Calculated properties

## BiRhS (#198)
HSE results
unit cell volume (Z = 4): 231.4 Å³

## Al2CrNi3 (#65)
GGA-PBEsol results
cell volume V (Z = 2): 140.6 Å³

## Cu2La2S5 (#84)
r²SCAN results
volume of the unit cell (18 atoms): 399.8 Å³

## Nb5Ge3 (I4/mcm)
MACE-MPA-0 (a learned potential that was trained on PBE), at its own relaxed structure and not DFT's results
conventional cell volume: 539.8 Å³
number of atoms in the cell: 32